DFT results

At the PET-OMAD-S (machine-learned potential) level, HgZnS2 (I-42d) shows a volume of 22.0 Å³ per atom.
According to r²SCAN, the (10-10) face of Ti6ON (P-31c) has a surface energy of 2.09 J/m².
At the r²SCAN level, Ti5Ge2Si (I4/mcm) shows a volume of 15.6 Å³ per atom.
At the r²SCAN level, Ni14PtSn (Amm2) shows a magnetic moment of 0.60 μB per atom.
According to HSE06+SOC, the interface of ZnSe with MgS0.8125Te0.1875, coherently strained to (110)-oriented GaAs has an electron barrier from the first layer into the second of 0.593 eV, a calculated first layer's gap of 2.32 eV and a calculated second layer's gap of 3.17 eV.
At the a dielectric-dependent hybrid+SOC level, the interface of LaGaO3 with SrTiO3, coherently strained to (001)-oriented SrTiO3 (remark: this method failed a lab check: barrier for electrons) shows an electron barrier from the first layer into the second of -2.007 eV.
At the r²SCAN level, RhPTe (Pbca) (at 600 kelvin) shows a lattice thermal conductivity within one 100 nm grain (a) of 6.1 W/(m K), a lattice thermal conductivity within one 100 nm grain (b) of 6.7 W/(m K) and a lattice thermal conductivity within one 100 nm grain (c) of 4.9 W/(m K).
According to r²SCAN+rVV10, CsBr3 (Pnma) has an electron mass (along a) of 6.0 m_e, an electron mass (along c) of 8.9 m_e and an electron mass (along b) of 29 m_e.
According to strained cells' levels (r²SCAN, without spin-orbit coupling), W3MoSe8 (P-6m2) has an electrons' deformation potential of 2.2 eV.
At the HSE level, a Li-for-Zn substitution in wurtzite ZnS (remark: further charges may be stable) shows a transition level above valence band (+1/0) of 0.12 eV, a transition level below conduction band (+1/0) of 3.32 eV, a transition level above valence band (0/-1) of 0.16 eV and a transition level below conduction band (0/-1) of 3.28 eV. Measurements on ZnS (phase not stated) find a defect level above the valence band of 150 meV (for Li, acceptor).
At the r²SCAN level, Mg5CuAg4 (P4/mmm) shows a unscreened plasma energy of free electrons of 8.35 eV, a least unscreened plasma energy over polarisations of 8.17 eV, a lowest plasmon of 8.55 eV, a plasmonic quality −ε1/ε2 at 633 nm of 0.62, a sunlight absorbed by an opaque piece of 18 % and a daylight through a 10 nm film of 20 %.
At the HSE06+SOC level, electrons in AgAsO3 (R-3) shows a Seebeck coefficient at 900 K (doping 1e+18 per cm³) of -482 μV/K, a Seebeck coefficient at 900 K (doping 1e+19 per cm³) of -287 μV/K and a Seebeck coefficient at 900 K (doping 1e+20 per cm³) of -117 μV/K.